Computed values

K2Ti2Bi2O [I4/mmm]
functional: r2SCAN
unit cell volume (Z = 2): 351.7 Å³

BN [P-6m2, No. 187]
functional: optB86b-vdW
unit cell volume: 35.48 Å³
number of atoms in the cell: 4